Calculated properties

HfMnCu4Ga2 in P4/mmm; DFT-PBEsol; volume of the unit cell 108.0 Å³; number of formula units Z 1
TaV in Pm-3m; DFT-PBE; volume of the unit cell 31.99 Å³; number of atoms in the cell 2
AgZrHf in I4mm; DFT-PBEsol; volume of the unit cell 121.5 Å³; number of atoms in the cell 6
MoW3GeSi7 in I4mm; DFT-PBE; volume of the unit cell (24 atoms) 333.6 Å³
InB2 in P6/mmm; DFT-PBEsol; volume of the unit cell (3 atoms) 34.57 Å³; volume per atom 11.52 Å³
CrSrHO2 in P4/mmm; r²SCAN+U+rVV10; volume of the unit cell (Z = 1) 54.50 Å³
BiRbO3 in R-3; DFT-r2SCAN; volume of the unit cell (hexagonal axes, Z = 6) 551.4 Å³
Zn2SrAs2 in P-3m1; r²SCAN+rVV10; volume of the unit cell 110.2 Å³; number of formula units Z 1; volume per atom 22.05 Å³
Al2NP in P-4m2; PET-OMat-S (machine-learned potential); volume of the unit cell 119.6 Å³; number of atoms in the cell 8; volume per atom 14.95 Å³
Zr2SiAsTe2 in P-4m2; rVV10; volume of the unit cell (Z = 1) 144.6 Å³; volume per atom 24.09 Å³
Ca4HfTiO8 in Pnnm; DFT-HSE06; volume of the unit cell (28 atoms) 353.1 Å³
Pd6UNa in P4/mmm; DFT-r2SCAN; volume of the unit cell (8 atoms) 133.7 Å³
VTiO3 in R3c; DFT-PBE; volume of the unit cell (hexagonal axes) 315.8 Å³; number of formula units Z 6; volume per atom 10.53 Å³
In3AsSb2 in I-4m2; DFT-r2SCAN; volume of the unit cell 394.9 Å³; number of atoms in the cell 12; volume per atom 32.90 Å³
CrCaF6 in Fm-3m; OFR2; volume of the unit cell 532.8 Å³; number of formula units Z 4; volume per atom 16.65 Å³
BaMg2Si2 in I4/mmm; DFT-PBE; volume of the unit cell (10 atoms) 239.8 Å³; volume per atom 23.98 Å³
calcite-type SrCO3; PET-MAD-S 1.6 (machine-learned potential); volume of the unit cell (hexagonal axes) 431.2 Å³; number of formula units Z 6
Mn3CdO4 in R-3m; LDA+U; volume of the unit cell (hexagonal axes, Z = 3) 257.9 Å³; volume per atom 10.75 Å³
TaMg in P4/nmm; DFT-r2SCAN; volume of the unit cell (80 atoms) 1636 Å³
InAuCl4 in C2/c; DFT-r2SCAN; volume of the unit cell (Z = 4) 699.4 Å³
BeNiSi3 in R3m; DFT-r2SCAN; volume of the unit cell (hexagonal axes) 228.5 Å³; number of formula units Z 3
Sn2IrGe in Cmce; DFT-r2SCAN; volume of the unit cell (32 atoms) 647.0 Å³
ordered Ba2Zn0.5Cd0.5 in Cmmm; r²SCAN+SOC; volume of the unit cell 548.8 Å³; number of atoms in the cell 12
Co12GdB6 in R-3m; DFT-r2SCAN; volume of the unit cell (hexagonal axes, 57 atoms) 558.0 Å³; volume per atom 9.790 Å³